{"compound": "ZnGeAsP", "space_group": "I-42d", "system": "random alloy", "method": "hybrid DFT (HSE06)", "energy gap Eg from the VBM to the CB valley at k ≈ (0.14, 0, 1) [eV]": 1.69}
{"compound": "amorphous Si81H19 at 2.246 g/cm³", "method": "r2SCAN+rVV10", "remark": "a learned potential made the glass", "P [GPa]": 3.5}
{"compound": "Ba2Y(CO3)2F3", "space_group": "Pbcn", "method": "DFT (r2SCAN)", "density-of-states mass of conduction electrons [mₑ]": 5.8, "effective density of states at the conduction band edge at 300 K [cm⁻³]": 3.5e+20, "energy offset of the second conduction band from the first [eV]": 0.00, "effective mass (holes) [mₑ]": 23, "hole DOS effective mass [mₑ]": 27, "effective density of states for holes at T = 300 K [cm⁻³]": 3.5e+21}
{"compound": "D022 Ni3Nb", "system": "+1% axial strain in the [110] direction", "method": "hybrid DFT (HSE06)", "lowest Γ-point phonon frequency excluding acoustic modes (imaginary reported as negative) [1/cm]": 184.7}
{"compound": "antiperovskite AuCa3N", "method": "DFT (r2SCAN)", "E_f [eV/atom]": -0.84}
{"compound": "Na2CuSiS2Se2", "space_group": "Fmm2", "method": "DFT-PBEsol", "DOS near EF (about ±0.2 eV) [states/eV per atom]": 0.520}
{"compound": "NiN8H12O6", "space_group": "P-3c1, no. 165", "method": "r2SCAN+rVV10", "average Bader volume of Ni [Å³]": 9.3, "average Bader volume of O [Å³]": 14.4, "average Bader volume of N [Å³]": 9.6, "average Bader volume of H [Å³]": 2.9}
{"compound": "(150) Zn3SrO4 surface", "space_group": "Cmc21, no. 36", "method": "band alignment in G0W0 (on r2SCAN's bands)", "G0W0 ionization potential of the most stable surface [eV]": 6.27, "surface electron affinity from one-shot GW [eV]": 2.79}
{"compound": "zinc-blende InP", "space_group": "F-43m", "system": "Cu on In's site", "method": "DD-RSH-CAM", "remark": "further charges may be stable", "E(-2/-1) - E_VBM [eV]": 1.23, "E_CBM - E(-2/-1) [eV]": 0.23}
{"compound": "NpAgKTe3", "space_group": "Cmcm, no. 63", "method": "r2SCAN+rVV10 shifted to the HSE06 gap", "RI at 589 nm (along a)": 3.28, "index of refraction for b-polarized light (589 nm)": 2.78, "refractive index along the c axis at 589 nm": 3.11}
{"compound": "(010) Bi2NbCaO8 surface", "space_group": "Cmmm, no. 65", "system": "3.6 Å thick film", "method": "HSE12", "electron work function [eV]": 5.54}
{"compound": "PbRh2Mg", "space_group": "Pmma, no. 51", "method": "DFT (r2SCAN)", "density [g cm⁻³]": 10.89, "E_hull (compound itself excluded from the hull) [meV per atom]": 98, "cohesive energy of the solid [eV/atom]": 4.12, "density of states at the Fermi level [per eV per atom]": 0.37}